DFT results

MACE-MPA-0 (machine-learned potential) gives NaLaTi<sub>2</sub>O<sub>6</sub> (space group P4/mmm, no. 123) a B<sub>0</sub> of 189 GPa.

r2SCAN+rVV10 predicts that Ti3Se2 (space group I4/mmm) has a mass density of 5.388 g/cm³, a mean nearest-neighbor separation of 2.597 Å, a unit-cell edge length a of 3.358 Å, a cell length c of 16.48 Å and a first-shell ⟨d⟩ at the Ti site of 2.769 Å.

r2SCAN gives Sc<sub>5</sub>ON<sub>4</sub> (space group Immm, no. 71) a V<sub>zz</sub>(O) of 0.52 ×10²¹ V/m², an EFG asymmetry (O) of 0.45, a size of the O NMR quadrupolar coupling C<sub>Q</sub> of 0.320 MHz and a maximum oxygen nuclear quadrupole resonance (NQR) frequency of 0.092 MHz.

HSE06 gives Ca3Hf2Se7 (space group I4/mmm) a mass density of 5.220 g/cm³, a mean nearest-neighbor separation of 2.691 Å, a unit-cell edge length a of 5.144 Å, a cell length c of 24.76 Å and a first-shell ⟨d⟩ at the Ca site of 3.470 Å.

r2SCAN gives BaAuZn2 (space group Cmcm) a real part of the dielectric function at 633 nm of -8.2 and an imaginary relative permittivity (2nk) at 633 nm of 15.

r2SCAN predicts that TaPt12Al3 (space group P4/mmm) has an imaginary part of the dielectric constant due to interband transitions at 3 eV of 20 and an imaginary part of the dielectric constant due to interband transitions at 5 eV of 7.1.

r2SCAN gives Y2RuIr3Ga4 (space group P-4m2) a reflectivity at 450 nm of 57 %, a reflectivity at 550 nm of 56 %, a reflectivity at 633 nm of 58 % and a reflectivity at 650 nm of 58 %.

r2SCAN gives Na<sub>2</sub>CuSnCl<sub>6</sub> (space group R3, no. 146) a calculated band gap with SOC of 0.00 eV.

r2SCAN + SOC predicts that p-type conduction in Au<sub>2</sub>SbS<sub>2</sub> (space group C2/m, no. 12) (remark: The undoped crystal's own electrons and holes change the coefficient by 10 μV/K or more up to 10¹⁸ per cm³ at 600 K and up to 10¹⁹ at 900 K, and the second set's often at heavier doping and lower temperature too. Those values, of which some even have their sign reversed, hang on the gap, and on giving electrons and holes the same relaxation time. r2SCAN usually makes a gap too narrow. HSE06 gives these bands a gap of 1.18 eV) has a maximum PF/τ at 300 K with a Seebeck coefficient of at least 100 μV/K in magnitude of 12 ×10¹⁰ W/(m K² s).

r2SCAN+rVV10 predicts that Fm-3m BaF2(110) on P-43m Cu3VS4(110) has a work of interfacial separation of 0.635 J/m2, a smallest cross-interface atomic separation of 1.93 Å and an interface dipole of -1.57 eV.

HSE06 gives Sn2P2S6 (space group C2/m) a calculated E<sub>gap</sub> of 1.63 eV.

HSE06 gives Fr2ThI6 (space group Fm-3m) a calculated E<sub>gap</sub> of 3.87 eV.